Computed values

B-Ta2O5, (100) plane strained biaxially by +1%; G0W0+BSE; binding energy of the lowest direct exciton 0.466 eV; energy of the lowest bright exciton 4.718 eV; refractive index at 589 nm with excitons 2.338 [experiment: unstrained Ta2O5 (phase not stated): refractive index 2.27 (at 488 nm)]
BaTa2V2O11 [R-3m], (0001) surface, ending in half a plane of Ba over O; DFT-r2SCAN; outer atoms move out from slab middle (Ba) -0.31 Å
Li2TlBr3 [P-4m2]; r2SCAN+rVV10 shifted to the HSE06 gap; refractive index at 589 nm (across c) 1.99; refractive index at 589 nm (along c) 1.97
NaPbBi [Cmc21]; r2SCAN+rVV10; states at the Fermi level 0.20 per eV per atom
1T-ZrTe2 [P-3m1], Pb substituting for Zr, 1 in 9; r2SCAN+D3(BJ); density of states within about 0.4 eV of the Fermi level 0.330 states/eV per atom
hexagonal Mo2GaC (10-10)/hexagonal ScAl3C3 (0001); r2SCAN+rVV10 (remark: this method failed a lab check: work of separation); work of separation 1.16 J/m²
MgF2·2H2O [No. 12]; DFT-HSE06; calculated band gap 7.7 eV
CaMgTe2 [No. 166], absolute temperature 300 K; r2SCAN+rVV10; lattice thermal conductivity within one 100 nm grain (a) 2.5 W/(m K); lattice thermal conductivity within one 100 nm grain (b) 2.5 W/(m K); lattice thermal conductivity within one 100 nm grain (c) 2.7 W/(m K)